Calculations on a trigonal La2O3(0001)/body-centered cubic Nb(111) stack with r2SCAN+rVV10 (remark: this method missed its lab check) yield a static permittivity of the film's bulk crystal along the normal of 24.9 and an electronic permittivity of the film's bulk crystal along the normal of 4.42.
With r2SCAN+rVV10, we obtain for a SiO2(100) (P41212)/cubic NiAl(110) stack (remark: this method missed its lab check) a static permittivity of the film's bulk crystal along the normal of 4.10 and an electronic permittivity of the film's bulk crystal along the normal of 2.25.
With r2SCAN+rVV10, we obtain for a rhombohedral AlF3(01-12)/orthorhombic NiSi(001) stack (remark: this method missed its lab check) a static permittivity of the film's bulk crystal along the normal of 4.84 and an electronic permittivity of the film's bulk crystal along the normal of 1.98.
With r2SCAN+rVV10, we obtain for a rhombohedral Ga2O3(0001)/hexagonal Ti(0001) stack, which rearranged (remark: this method missed its lab check) a static permittivity of the film's bulk crystal along the normal of 17.9 and an electronic permittivity of the film's bulk crystal along the normal of 3.95.
With r2SCAN+rVV10, we obtain for Fm-3m MgO(100) on Im-3m Fe(100) (remark: this method missed its lab check) a static permittivity of the film's bulk crystal along the normal of 9.38 and an electronic permittivity of the film's bulk crystal along the normal of 3.01.